Task: estimate the r2SCAN meta-GGA result for Ca6Co(CN2)2N3 (P21212) (at 300 K).
Answer: 100 × F_cubic/F_harmonic at classical thermal displacements 18

Task: estimate the r2SCAN meta-GGA result for zinc-blende beryllium selenide (for T = 300 K).
Answer: 100 × F_cubic/F_harmonic at classical thermal displacements 16, 4ph percentage of the scattering rate of heat-carrying modes 8 and percent of lattice heat conduction due to interband phonon tunneling 0.00

Task: estimate the r2SCAN meta-GGA result for orthorhombic Sr6CoC2N7 (#18) (for T = 300 K).
Answer: 100 × F_cubic/F_harmonic at classical thermal displacements 18

Task: estimate the r2SCAN meta-GGA result for orthorhombic BiCu2O6P (#62) (for T = 600 K).
Answer: 100 × F_cubic/F_harmonic at classical thermal displacements 21, 4ph percentage of the scattering rate of heat-carrying modes 27 and percent of lattice heat conduction due to interband phonon tunneling 38

Task: estimate the r2SCAN meta-GGA result for LaYS3 (Pnma) (at 600 K).
Answer: 100 × F_cubic/F_harmonic at classical thermal displacements 22, 4ph percentage of the scattering rate of heat-carrying modes 10 and percent of lattice heat conduction due to interband phonon tunneling 20

Task: estimate the r²SCAN+rVV10 result for BaZnOTe (P63mc) (at 300 K).
Answer: 100 × F_cubic/F_harmonic at classical thermal displacements 24, 4ph percentage of the scattering rate of heat-carrying modes 9 and percent of lattice heat conduction due to interband phonon tunneling 2

Task: estimate the r2SCAN meta-GGA result for cubic ZnMg3S4 (#215) (for T = 300 K).
Answer: 100 × F_cubic/F_harmonic at classical thermal displacements 20, 4ph percentage of the scattering rate of heat-carrying modes 9 and percent of lattice heat conduction due to interband phonon tunneling 2

Q: What does r2SCAN meta-GGA give for orthorhombic dicalcium aluminate (#69) (for T = 300 K)?
A: The 100 × F_cubic/F_harmonic at classical thermal displacements is 14, the 4ph percentage of the scattering rate of heat-carrying modes is 9 and the percent of lattice heat conduction due to interband phonon tunneling is 15.

Task: estimate the r²SCAN+rVV10 result for orthorhombic ZnCaBaP2 (#36) (for T = 600 K).
Answer: 100 × F_cubic/F_harmonic at classical thermal displacements 25, 4ph percentage of the scattering rate of heat-carrying modes 11 and percent of lattice heat conduction due to interband phonon tunneling 12

Q: What does r²SCAN+U give for tetragonal CoAsO4 (#109) (for T = 600 K)?
A: The 100 × F_cubic/F_harmonic at classical thermal displacements is 15, the 4ph percentage of the scattering rate of heat-carrying modes is 10 and the percent of lattice heat conduction due to interband phonon tunneling is 4.

Task: estimate the r²SCAN+rVV10 result for rhombohedral YKS2 (#166) (for T = 300 K).
Answer: 100 × F_cubic/F_harmonic at classical thermal displacements 19, 4ph percentage of the scattering rate of heat-carrying modes 8 and percent of lattice heat conduction due to interband phonon tunneling 1